Simulation summary

crystal	symmetry	system	method	remark	defect formation energy at mid-gap [eV]
orthorhombic calcium indium sulfide (CaIn₂S₄)	Cccm, No. 66	Ca on the In site (Ca_In), in the growth that favours it most	r²SCAN with HSE06 band edges	-	1.05
orthorhombic inverse perovskite Ca₃SiO	Pnma, No. 62	native Si interstitial (Siᵢ), in the growth that favours it most	r²SCAN with HSE06 band edges	-	2.02
Al4SbAs3	P-43m	As on Sb's site, in the growth that favours it most	r²SCAN+rVV10 with HSE06 band edges	Its formation energy is below zero at every Fermi level, so either the crystal takes up this defect in bulk, or a competing phase that would limit it isn't listed	-0.25
Hf2(CN2)N2	P-3m1	N vacancy, site 2d at 1/3 2/3 0.61, in equilibrium with the phases into which the crystal would decompose	r²SCAN with HSE06 band edges	further charges may be stable	2.60
orthorhombic Sc₂SeS₂	Immm, No. 71	Zr at the Sc position (Zr_Sc), in the growth that favours it most	r²SCAN with HSE06 band edges	-	-0.37
Ag6Mo10O33	P-1	Nd on Ag's site, site 2i at 0.16 0.48 0.21, in equilibrium with the phases into which the crystal would decompose	r²SCAN with HSE06 band edges	further charges may be stable	0.33
trigonal Ba₂(BO₃)Br	P3̄m1, No. 164	Si at the B position (Si_B), in the growth that favours it most	r²SCAN with HSE06 band edges	-	1.22
In2SeS2	P-3m1	Se vacancy, in the growth that favours it most	r²SCAN+rVV10 with HSE06 band edges	further charges may be stable; By its imaginary polar vibration the perfect crystal would distort at 0 K, and these numbers are for the undistorted form	-1.02
monoclinic Tl₃BS₃	P2₁/m, No. 11	vacancy on the Tl sublattice (V_Tl), site 2e at 0.17 0.25 0.02, in the growth that favours it most	r²SCAN with HSE06 band edges	further charges may be stable	0.16
chalcopyrite CdSiSb₂	-	vacancy on the Cd sublattice (V_Cd), in the growth that favours it most	r²SCAN+rVV10 with HSE06 band edges	-	0.69
monoclinic BaTi₂F₁₀	C2/c, No. 15	Ta at the Ti position (Ta_Ti), in the growth that favours it most	r²SCAN with HSE06 band edges	further charges may be stable; Its formation energy is below zero at every Fermi level, so either the crystal takes up this defect in bulk, or a competing phase that would limit it isn't listed	-1.98
orthorhombic BeSeO₃·H₂O	P2₁2₁2₁, No. 19	Ga at the Be position (Ga_Be), in the growth that favours it most	r²SCAN with HSE06 band edges	further charges may be stable	1.73
orthorhombic BaCuScS₃	Cmcm, No. 63	vacancy on the Cu sublattice (V_Cu), in the growth that favours it most	r²SCAN with HSE06 band edges	-	-0.05
rhombohedral La₆MoO₁₂	R3̄, No. 148	F at the O position (F_O), site 18f at 0.04 0.18 0.89, in the growth that favours it most	r²SCAN with HSE06 band edges	further charges may be stable	-0.62
monoclinic calcium dihydrogen pyrophosphate (CaH₂P₂O₇)	C2/c, No. 15	Y at the Ca position (Y_Ca), in the growth that favours it most	r²SCAN with HSE06 band edges	further charges may be stable	1.07
cubic Mg₆SnO₈	Fm3̄m, No. 225	Co at the Sn position (Co_Sn), in the growth that favours it most	r²SCAN with HSE06 band edges	The perfect crystal gains by a distortion that a defect or a carrier set off in another calculation, so it is probably unstable at 0 K, and these numbers are for the undistorted form; Its formation energy is below zero at every Fermi level, so either the crystal takes up this defect in bulk, or a competing phase that would limit it isn't listed	-0.79